Calculated properties

| compound | space group | case | expt. | functional | remark | result |
|---|---|---|---|---|---|---|
| beta-FeB | Pnma | at 300 K | thermal conductivity = 12 W/(m K) (293 K) | r²SCAN | metallic, and in good metals electrons carry most of the heat; the lattice part leaves out scattering by electrons, so may be too high | lattice thermal conductivity (κ_l) along [100] 31 W/m-K; lattice thermal conductivity κ_l in the b direction 51 W/m-K; c-axis phonon thermal conductivity k_ph 37 W/m-K |
| orthorhombic Re5Si | Cmmm | - | - | r²SCAN | - | N(E) within ~0.2 eV of E_F 0.959 states/eV per atom |
| tetragonal Fe2Ra3O6 | I4/mmm | - | - | r2SCAN+U | - | conduction-band effective mass parallel to the ab plane 0.97 mₑ; electron effective mass m_e* along the c direction 2.1 mₑ |
| orthorhombic AlSc5 | Cmmm | - | - | r²SCAN | - | mean Bader basin volume V_Bader of Sc 19.3 Å^3; mean Bader basin volume V_Bader of Al 37.4 Å^3 |
| film of FeP2(101) on BeTe(100) | - | - | - | r2SCAN+rVV10 | - | interface separation energy 1.61 J m⁻²; shortest interatomic distance across the interface 2.06 angstrom; interface dipole potential -0.276 eV |
| Zn3PCl3 | Pm | - | - | PET-OMat-S (machine-learned potential) | without LO-TO splitting | top zone-centre optical mode 394 cm-1 |
| rhombohedral Co2Ti3WP6O24 | R3 | - | - | r2SCAN+U | - | m(W) -1.41 μ_B |
| AgMnPdO4 | Imma | - | - | r2SCAN+U | - | root mean square displacement (RMSD) of Pd along the crystallographic a axis at 298 K 0.077 angstrom; RMS atomic displacement (Pd, b axis, 298 K) 0.061 angstrom; r.m.s. amplitude of thermal vibration of Pd along the c-axis at T = 298 K 0.068 angstrom; root mean square displacement (RMSD) of O along the crystallographic a axis at 298 K 0.090 angstrom; RMS atomic displacement (O, b axis, 298 K) 0.081 angstrom; r.m.s. amplitude of thermal vibration of O along the c-axis at T = 298 K 0.088 angstrom |
| ZrTa3C4 | Pm-3m | - | - | r²SCAN | - | N(E_F) 0.28 per eV per atom |
| orthorhombic SnCd2O4 | Pbam | - | - | MS2 | - | ΔH_f -1.37 eV atom⁻¹ |
| film of NbO2(100) on Sc2O2S(0001) | - | - | - | r2SCAN+rVV10 | - | interface separation energy 0.91 J m⁻²; shortest interatomic distance across the interface 1.99 angstrom; interface dipole potential 0.15 eV |
| Rb3MnO3 | P21/c | at 300 K | - | r2SCAN+U | - | a-axis lattice thermal conductivity of a single 100 nm grain 0.85 W/m-K; phonon thermal conductivity in the b direction inside one 100 nm grain 0.73 W/m-K; κ_L along c in a single 100 nm grain 1.0 W/m-K |
| Li9Al13Cr6O30 | P2/m | - | - | r2SCAN+U | - | ΔH_f -2.84 eV atom⁻¹ |
| cubic OsMoTa2 | Fm-3m | +4.5% (111) biaxial strain, out-of-plane dimension fixed | - | revTPSS | - | N(E) within ~0.2 eV of E_F 0.263 states/eV per atom; average electron speed at the Fermi level 4.495 10⁵ m/s |
| monoclinic AgLaCaTe3 | P21/m | (010) facet, slab thickness = 10.8 Å | - | HISS+SOC | - | valence band maximum below the vacuum level 5.17 eV |
| LaAl3H12 | R-3m | - | - | HSE06 | - | calculated minimum direct band gap 5.06 eV; bandgap calculated with spin–orbit coupling (SOC) 4.79 eV |
| orthorhombic ZnNiCa2 | Amm2 | - | - | r²SCAN | - | real part of the dielectric function at 633 nm -5.7; ε_2 at 633 nm 14 |
| monoclinic AlTeBr | C2/m | - | - | r2SCAN+rVV10 | - | electron DOS effective mass 0.85 mₑ; electron effective density of states (Nc) at 300 K 2e+19 cm⁻³; energy of the next conduction band above the lowest one 1.25 eV; m_h* 0.91 mₑ; hole DOS mass m_dh 1.6 mₑ; VB effective density of states at 300 K 4.9e+19 cm⁻³ |
| monoclinic CaNb2O11P2 | C2/c | - | - | r²SCAN | - | hull distance 0.0 meV per atom; atomization energy per atom 6.17 eV atom⁻¹; density 3.65 g/cm^3 |
| 4H-SiC | - | vacancy–aluminum complex (V_C–Al_Si) | - | HSE06 | - | ε(+/0) − E_v 1.99 eV; E_c − ε(+/0) 1.16 eV; ε(0/−) − E_v 2.42 eV; E_c − ε(0/−) 0.72 eV; ε(−/2−) − E_v 3.06 eV; E_c − ε(−/2−) 0.08 eV |
| BaSrPtGe | R3m | - | - | r2SCAN+rVV10 | - | electronic density of states N(E_F) with SO coupling 0.46 per eV per atom |
| CsIn(HPO4)2 | P21/c | - | - | r²SCAN | - | In quadrupolar coupling magnitude 52.9 MHz; maximum indium nuclear quadrupole resonance (NQR) frequency 8.73 MHz |
| orthorhombic CrThS3 | Pnma | (001) facet, slab thickness = 11.7 Å | - | HISS | not the ground state; doubtful | calculated band gap 0.77 eV |
| LaAu2GaAl | P4/nmm | - | - | r²SCAN | - | Ga 4s PDOS per atom integrated over occupied states 1.2; occupied Ga 4s band center relative to the Fermi level -6.42 eV; Ga 4p PDOS per atom integrated over occupied states 2.2; occupied Ga 4p band center relative to the Fermi level -3.09 eV; Al 3p PDOS per atom integrated over occupied states 2.3; occupied Al 3p band center relative to the Fermi level -2.97 eV |